At the PBEsol level, CoPd [R-3m] shows a unit-cell volume (hexagonal axes, Z = 3) of 76.39 Å³ and a volume per atom of 12.73 Å³. At the MEAM (force field) level, MnCo3Ni3 [P63/m] shows a unit-cell volume of 156.7 Å³ and a number of formula units Z of 2. According to PBE, Mg2SiGeO6 [Cm] has a unit-cell volume (20 atoms) of 218.6 Å³ and a volume per atom of 10.93 Å³. At the PBEsol level, the cesium iron fluoride CsFeF6 [R-3m, No. 166] shows a unit-cell volume (hexagonal axes) of 414.3 Å³ and a number of formula units Z of 3. According to r²SCAN, Al4P3As [P3m1, No. 156] has a unit-cell volume of 169.0 Å³, a number of formula units Z of 1 and a volume per atom of 21.12 Å³. At the r²SCAN level, the titanium gallium oxide Ti6Ga2O [Fm-3m, No. 225] shows a unit-cell volume of 529.6 Å³, a number of formula units Z of 4 and a volume per atom of 14.71 Å³. According to r2SCAN+rVV10, SrBaSiS4 [P2_1/m, No. 11] has a unit-cell volume of 356.2 Å³ and a number of atoms in the cell of 14. At the r²SCAN level, the tin lead sulfide SnPbS2 [P4/mmm, No. 123] shows a unit-cell volume (4 atoms) of 102.6 Å³.